{"compound": "GdH9C6O9", "space_group": "P21", "method": "r2SCAN", "shear modulus of elasticity [GPa]": 14, "tensile modulus [GPa]": 33}
{"compound": "MgGa2Te4", "space_group": "I-4", "method": "r2SCAN+rVV10", "shear modulus of elasticity [GPa]": 17.3, "tensile modulus [GPa]": 43.9, "Poisson coefficient": 0.27, "mass per unit volume [g/cm^3]": 5.01, "bulk modulus −V(∂P/∂V) [GPa]": 31.8, "universal anisotropy index A^U": 1.1}
{"compound": "RbBa2ReN4", "space_group": "P21", "method": "r2SCAN", "shear modulus of elasticity [GPa]": 18.6, "tensile modulus [GPa]": 49.7, "Poisson coefficient": 0.34, "mass per unit volume [g/cm^3]": 6.05, "bulk modulus −V(∂P/∂V) [GPa]": 50.3, "universal anisotropy index A^U": 1.3}
{"compound": "WPdPt2", "space_group": "P4/mmm, no. 123", "method": "r2SCAN", "shear modulus of elasticity [GPa]": 97.0, "tensile modulus [GPa]": 258, "Poisson coefficient": 0.33, "mass per unit volume [g/cm^3]": 18.6, "bulk modulus −V(∂P/∂V) [GPa]": 251, "universal anisotropy index A^U": 0.30}
{"compound": "Fe2PdO5", "space_group": "C2/c, no. 15", "method": "r2SCAN+U", "shear modulus of elasticity [GPa]": 79.6, "tensile modulus [GPa]": 211, "Poisson coefficient": 0.32, "mass per unit volume [g/cm^3]": 5.84, "bulk modulus −V(∂P/∂V) [GPa]": 197, "universal anisotropy index A^U": 0.34}
{"compound": "LiSiB", "space_group": "P63mc, no. 186", "method": "r2SCAN", "shear modulus of elasticity [GPa]": 132, "tensile modulus [GPa]": 290}
{"compound": "Fe2CrSi", "space_group": "Fm-3m", "method": "r2SCAN", "shear modulus of elasticity [GPa]": 167, "tensile modulus [GPa]": 413, "Poisson coefficient": 0.23, "mass per unit volume [g/cm^3]": 7.42, "bulk modulus −V(∂P/∂V) [GPa]": 258, "universal anisotropy index A^U": 0.09}
{"compound": "BaAg2SiTe2Se2", "space_group": "C2", "method": "r2SCAN+rVV10", "shear modulus of elasticity [GPa]": 13.8, "tensile modulus [GPa]": 36.3, "Poisson coefficient": 0.31, "mass per unit volume [g/cm^3]": 5.80, "bulk modulus −V(∂P/∂V) [GPa]": 29.7, "universal anisotropy index A^U": 1.3}
{"compound": "SmIr2P2", "space_group": "P4/nmm, no. 129", "method": "r2SCAN", "shear modulus of elasticity [GPa]": 85.3, "tensile modulus [GPa]": 224, "Poisson coefficient": 0.31, "mass per unit volume [g/cm^3]": 12.1, "bulk modulus −V(∂P/∂V) [GPa]": 199, "universal anisotropy index A^U": 0.21}
{"compound": "Ti3InN", "space_group": "Cmcm, no. 63", "method": "r2SCAN", "shear modulus of elasticity [GPa]": 81, "tensile modulus [GPa]": 205}
{"compound": "La3Ag4Ga4", "space_group": "Immm", "method": "r2SCAN", "shear modulus of elasticity [GPa]": 23.9, "tensile modulus [GPa]": 64.3, "Poisson coefficient": 0.35, "mass per unit volume [g/cm^3]": 7.42, "bulk modulus −V(∂P/∂V) [GPa]": 65.2, "universal anisotropy index A^U": 1.8}
{"compound": "SrIr2Ga3", "space_group": "Cmcm, no. 63", "method": "r2SCAN", "shear modulus of elasticity [GPa]": 51.0, "tensile modulus [GPa]": 133, "Poisson coefficient": 0.30, "mass per unit volume [g/cm^3]": 10, "bulk modulus −V(∂P/∂V) [GPa]": 107, "universal anisotropy index A^U": 0.79}
{"compound": "Bi3Sb2Te2", "space_group": "C2/m, no. 12", "method": "r2SCAN+rVV10", "shear modulus of elasticity [GPa]": 12.7, "tensile modulus [GPa]": 34.4, "Poisson coefficient": 0.35, "mass per unit volume [g/cm^3]": 7.68, "bulk modulus −V(∂P/∂V) [GPa]": 38.7, "universal anisotropy index A^U": 2.0}
{"compound": "ZrTaAsS", "space_group": "P3m1", "method": "r2SCAN+rVV10", "shear modulus of elasticity [GPa]": 100, "tensile modulus [GPa]": 250}
{"compound": "alpha-Bi2Ti4O11", "method": "r2SCAN", "shear modulus of elasticity [GPa]": 67.7, "tensile modulus [GPa]": 172, "Poisson coefficient": 0.27, "mass per unit volume [g/cm^3]": 6.24, "bulk modulus −V(∂P/∂V) [GPa]": 124, "universal anisotropy index A^U": 0.15, "measured": "density 6.1 g/cm³ (single crystal, pycnometric)"}
{"compound": "Ta5Ru6Rh", "space_group": "Immm, no. 71", "method": "r2SCAN", "shear modulus of elasticity [GPa]": 104, "tensile modulus [GPa]": 277, "Poisson coefficient": 0.33, "mass per unit volume [g/cm^3]": 14.5, "bulk modulus −V(∂P/∂V) [GPa]": 274, "universal anisotropy index A^U": 0.17}
{"compound": "K2AgCaCl5", "space_group": "Cmc21, no. 36", "method": "r2SCAN+rVV10", "shear modulus of elasticity [GPa]": 9.7, "tensile modulus [GPa]": 25.8, "Poisson coefficient": 0.33, "mass per unit volume [g/cm^3]": 2.83, "bulk modulus −V(∂P/∂V) [GPa]": 24.4, "universal anisotropy index A^U": 0.28}
{"compound": "Ba2Cu(AsO4)2", "space_group": "C2/m, no. 12", "method": "r2SCAN", "shear modulus of elasticity [GPa]": 21.9, "tensile modulus [GPa]": 58.4, "Poisson coefficient": 0.33, "mass per unit volume [g/cm^3]": 4.56, "bulk modulus −V(∂P/∂V) [GPa]": 56.5, "universal anisotropy index A^U": 2.0}
{"compound": "BaMgO2", "space_group": "P3121, no. 152", "method": "r2SCAN", "shear modulus of elasticity [GPa]": 43, "tensile modulus [GPa]": 110}
{"compound": "Hf2Ti3Co8Sn3", "space_group": "Pm-3m, no. 221", "method": "r2SCAN", "shear modulus of elasticity [GPa]": 91, "tensile modulus [GPa]": 230}
{"compound": "YBi6Sb4As3", "space_group": "R3, no. 146", "method": "r2SCAN+rVV10", "shear modulus of elasticity [GPa]": 25, "tensile modulus [GPa]": 63}
{"compound": "Mn3Co2", "space_group": "R-3m, no. 166", "method": "r2SCAN", "shear modulus of elasticity [GPa]": 79.3, "tensile modulus [GPa]": 196, "Poisson coefficient": 0.24, "mass per unit volume [g/cm^3]": 7.61, "bulk modulus −V(∂P/∂V) [GPa]": 123, "universal anisotropy index A^U": 1.7}
{"compound": "Pt2ZnGa", "space_group": "P4/mmm, no. 123", "method": "r2SCAN", "shear modulus of elasticity [GPa]": 67.1, "tensile modulus [GPa]": 181, "Poisson coefficient": 0.35, "mass per unit volume [g/cm^3]": 15.1, "bulk modulus −V(∂P/∂V) [GPa]": 200, "universal anisotropy index A^U": 0.60}
{"compound": "ZrAsTe", "space_group": "Immm, no. 71", "method": "r2SCAN+rVV10", "shear modulus of elasticity [GPa]": 48, "tensile modulus [GPa]": 117}